First-principles data

Within DFT-r2SCAN, Hf2GeN (P63/mmc) (biaxially strained by +1.2% in the (0001) plane) is found to have a lattice strain Δd/d0 of the (0001) planes of -1.267 %.

Within DFT-r2SCAN, Y3PSb2 (P-3m1) (biaxially strained by -0.75% in the (0001) plane) is found to have a lattice strain Δd/d0 of the (0001) planes of 0.606 %.

3R-tantalum disulfide (R3m) (biaxially strained by +0.5% in the (0001) plane) was studied in r2SCAN+D3(BJ), where its lattice strain Δd/d0 of the (0001) planes equals -0.117 %.

Within DFT-r2SCAN, WAlInO6 (P-31c) (biaxially strained by +2% in the (0001) plane) is found to have a lattice strain Δd/d0 of the (0001) planes of -1.902 %.

Within DFT-HSE06, RhSrNaF6 (P312) (biaxially strained by +1.6% in the (0001) plane) is found to have a lattice strain Δd/d0 of the (0001) planes of -2.175 %.

Within DFT-HSE06, GaAlSrB2O7 (R3) (biaxially strained by +1.5% in the (0001) plane) is found to have a lattice strain Δd/d0 of the (0001) planes of -1.268 %.

AuHf4GeC2 (P-6m2) (biaxially strained by +1.5% in the (0001) plane) was studied in DFT-r2SCAN, where its lattice strain Δd/d0 of the (0001) planes equals -1.040 %.

Within r2SCAN+D3(BJ), PtTiS3Se (P3m1) (biaxially strained by +1.6% in the (0001) plane) is found to have a lattice strain Δd/d0 of the (0001) planes of -1.700 %.